Simulation summary

With r2SCAN+rVV10, we obtain for cubic TmAu(111) on a rhombohedral Sb2Te3(0001) substrate a shortest interfacial contact distance of 2.96 angstrom and an interface dipole of -1.80 eV.
With PET-OMat-S (machine-learned potential), we obtain for V4Fe5Al (No. 123) a polycrystalline shear modulus in the Voigt-Reuss-Hill approximation of 75.01 GPa, an E_Hill of 199.3 GPa, a second-order elastic constant C11 of 267.3 GPa, a second-order elastic constant C12 of 153.0 GPa, a second-order elastic constant C13 of 156.7 GPa and a second-order elastic constant C33 of 273.4 GPa.
With r2SCAN+rVV10, we obtain for the (100) face of WNi3 (No. 59) (no spin) a work function of 5.28 eV.
Calculations on LaYNi4In2 (Pmm2) with r2SCAN yield a DOS(EF) of 0.47 per eV per atom.
Calculations on ScSbTe (No. 139) with r2SCAN+rVV10 yield a L* (CIELAB colour) of 76, a color coordinate a* of 2, a b* of 0.00 and a C*ab of 2.
With r2SCAN+rVV10, we obtain for Au(111) on Ca-ended orthorhombic perovskite-structured CaSnO3(010) (remark: this method failed a lab check: a work of adhesion's change between two substrates) a work of separation W_sep of 0.84 J m⁻², a work of adhesion (capped at twice the metal surface energy) of 0.84 J m⁻² and a wetting angle θ of 109 °.
With PBEsol, we obtain for Sr2Ir3Au (No. 166) a bulk modulus of 146 GPa.
Calculations on amorphous H24N7O7Si62 (2.322 g/cm3) with r2SCAN+rVV10 (remark: a learned potential made the glass) yield a 300 K min. thermal conductivity (Cahill-Pohl) of 1.2 W/(m K), a high-T Cahill-Watson-Pohl minimum thermal conductivity of 1.5 W/(m K), a longitudinal wave velocity of 7.26 km s⁻¹ and a transverse sound velocity vt of 4.09 km s⁻¹.
Calculations on n-type conduction in CuGaSnSe4 (No. 82) with HSE06 with spin–orbit coupling yield a peak thermoelectric power factor per relaxation time at 300 K for a thermopower magnitude of 100 μV/K or more of 1.6 ×10¹⁰ W/(m K² s) and a peak thermoelectric power factor per relaxation time at 600 K for a thermopower magnitude of 100 μV/K or more of 14 ×10¹⁰ W/(m K² s).
With r2SCAN, we obtain for NbPd3 (No. 194) a niobium 4d density of states at the Fermi energy per eV per niobium atom of 1.29 and a palladium 4d density of states at the Fermi energy per eV per palladium atom of 0.20.
Calculations on KSi2P3 (No. 15) with r2SCAN yield a bulk modulus of 46 GPa.
With HSE06, we obtain for Ba3Sn2 (No. 96) a computed minimum direct energy gap of 0.92 eV, a bandgap calculated with spin–orbit coupling (SOC) of 0.71 eV and a computed spin-orbit-corrected direct band-gap energy of 0.86 eV.
Calculations on AgCr2S4 (No. 227) with r2SCAN yield a bulk modulus of 87 GPa.
Calculations on K4HgSb2 (No. 166) (at 300 K) with r2SCAN+rVV10 yield a phononic part of the thermal conductivity for heat flow along the crystallographic a axis of 0.90 W/(m K), a κ_lat (b axis) of 0.90 W/(m K) and a c-axis phonon thermal conductivity kph of 0.90 W/(m K).
With r2SCAN+rVV10, we obtain for amorphous Al50Ta50 oxide (remark: a learned potential made the glass) a 300 K min. thermal conductivity (Cahill-Pohl) of 0.94 W/(m K), a high-T Cahill-Watson-Pohl minimum thermal conductivity of 1.0 W/(m K), a longitudinal wave velocity of 4.89 km s⁻¹ and a transverse sound velocity vt of 2.68 km s⁻¹.
With PBEsol, we obtain for Hg5S2Se3 (No. 160) (remark: doubtful) a κL,c(300 K) of 0.761 W/(m K).